DFT results

compound; symmetry; case; theory; remark; result
KTP-type potassium vanadyl phosphate; -; -; r²SCAN + spin-orbit coupling; -; spin magnetisation 0.11 T
KPbO2; P-1, triclinic; -; HSE; -; theoretical band gap 2.54 eV
KAg2PSe4; I-42m, tetragonal; -; HSE; -; electron effective mass 0.19 electron masses
Ag2Au; C2/m, monoclinic; -; r²SCAN; -; formation energy -0.05 eV per atom
Rb2AsOF5; I4mm, tetragonal; under biaxial strain of +0.5% in the (110) plane; r²SCAN; -; "lowest optical phonon at the zone centre (negative if imaginary) 58.41 cm⁻¹; mean electronic relative permittivity 2.038; long-wavelength refractive index (mean over directions) 1.427"
orthorhombic ZnGeN2; Pna21; N vacancy, site 4a at 0.1 0.14 0.39, in equilibrium with the phases into which the crystal would decompose; r²SCAN with HSE06 band edges; further charges may be stable; formation energy with Fermi level in mid gap 1.47 eV
PtBiS; P213; -; GGA-PBEsol; -; "Poisson's ratio (Hill average) 0.351; longitudinal speed of sound in a polycrystal 3.730 km/s; transverse speed of sound in a polycrystal 1.786 km/s; elastic Debye temperature 217.7 K"
Tl2Pb2NpO6; C2/m, monoclinic; 237Np Mössbauer resonance; r²SCAN; -; isomer shift against NpAl2 (Np) -61 mm/s
K3Sc3NpS8; R-3m, rhombohedral; -; r²SCAN+rVV10; -; "field gradient Vzz (K) -2.22 ×10²¹ V/m²; field gradient's asymmetry (K) 0.62; quadrupole coupling size (K) 3.24 MHz; highest NQR line (K) 1.72 MHz; field gradient Vzz (Sc) 0.43 ×10²¹ V/m²; field gradient's asymmetry (Sc) 0.74"
SrCO3(101) with a cubic C(110) overlayer, fit 3; -; -; r²SCAN+rVV10; -; shortest distance across 1.49 Å
dilithium naphthalenedicarboxylate; P2_1/c, monoclinic; -; r²SCAN+rVV10; -; "bulk over shear modulus 2.28; longitudinal sound speed 5.68 km/s; transverse sound speed 2.98 km/s; mean sound speed 3.34 km/s; Debye temperature 472 K; minimum lattice thermal conductivity 1.5 W/(m K)"
PbAu2F8; I422, tetragonal; -; HSE; -; "theoretical least direct gap 4.20 eV; theoretical band gap with spin-orbit coupling 3.59 eV; theoretical least direct gap with spin-orbit coupling 4.04 eV"
V5Te2; I4/mmm; -; rVV10; -; bulk modulus 72 GPa
TaReSi; P-62m, hexagonal; -; r²SCAN; doubtful; phonon-limited resistivity at 300 K 163.1 μΩ cm
Zr2CuZn6; -; thin (0001)-oriented layer, ~11 Å thick, indexed on the ordered crystal's axes; WC; -; work function 3.62 eV
Sm2MoO6; C2/c; -; r²SCAN; -; "rms displacement along one axis at 0 K (Sm) 0.031 Å; rms displacement along one axis at 0 K (Mo) 0.033 Å; rms displacement along one axis at 0 K (O) 0.057 Å"
BaAlSi; P63/mmc; -; r²SCAN; -; "absorption of a small sphere in water (400 to 700 nm) 11 μm²/μm³; absorption of a small sphere in water (700 to 1350 nm) 8.2 μm²/μm³"
a-Ta0.61Ge0.28Bi0.11O2.25; -; -; r²SCAN; a learned potential made the glass; static dielectric constant 15.3
BiCuO2; P6_3/mmc, hexagonal; -; LDA; -; lowest optical phonon at the zone centre (negative if imaginary) 16.55 cm⁻¹
ZnSiN2; R-3m; -; r²SCAN; -; bulk modulus 260 GPa
NaAcP2S6; P-1, triclinic; -; r²SCAN; -; volume 25.3 Å³ per atom
AgZn2AlTe4; I-42m; Mg on Al's site; r²SCAN+rVV10 with HSE06 band edges; -; "transition level above valence band (0/-1) 0.05 eV; transition level below conduction band (0/-1) 2.03 eV"
PbTi2O6; C2/m; Pb vacancy, in equilibrium with the phases into which the crystal would decompose; r²SCAN with HSE06 band edges; further charges may be stable; "formation energy with Fermi level at valence band top (charge -2) 7.48 eV; formation energy with Fermi level at valence band top (charge -4) 10.63 eV"
AuInTe2; Pbcn, orthorhombic; -; HSE; -; "theoretical least direct gap 1.71 eV; theoretical band gap with spin-orbit coupling 1.55 eV; theoretical least direct gap with spin-orbit coupling 1.55 eV"
TmTa4B10; Cmmm; -; r²SCAN; -; formation energy -0.74 eV per atom
SrBiO2Br; Cmcm, orthorhombic; N dopant on an O site (NO); r²SCAN with HSE06 band edges; -; "transition level below conduction band (+3/+2) 4.01 eV; transition level above valence band (0/-1) 1.54 eV; transition level below conduction band (0/-1) 2.71 eV"
KNa2RhF6; P21/c; -; r²SCAN; -; "field gradient Vzz (K) -4.24 ×10²¹ V/m²; field gradient's asymmetry (K) 0.34; quadrupole coupling size (K) 6.19 MHz; highest NQR line (K) 3.15 MHz; field gradient Vzz (Na) -0.86 ×10²¹ V/m²; field gradient's asymmetry (Na) 0.37"
MgAl2O4 spinel; Fd-3m; (100) surface, ending in half a plane of Mg over 2 O, from the bulk band edges; HSE; -; surface ionization energy 7.52 eV
HfNbTe4; P-3m1, trigonal; -; r²SCAN+rVV10; -; mean interband ε2 from 800 to 2500 nm 19
Sr2VN3; C2/c, monoclinic; La dopant on a Sr site (La_Sr), 8f site, fractional coordinates 0.25, 0.11, 0.42; r²SCAN with HSE06 band edges; further charges may be stable; "transition level above valence band (+1/0) 2.50 eV; transition level below conduction band (+1/0) 0.03 eV"
Tl3VSe4; Pnma, orthorhombic; temperature: 300; Boltzmann equation in r²SCAN; -; mean width of the phonons, as a share of their frequency, at 300 K by the Boltzmann equation in r2SCAN 14.10 %
HfZrMoZn; F-43m, cubic; (110) face, film thickness 7.0 Å; r²SCAN; -; "mean distance to the nearest neighbour 2.791 Å; distance between the film's outermost nuclei 4.671 Å; shortest distance between two atoms 2.720 Å"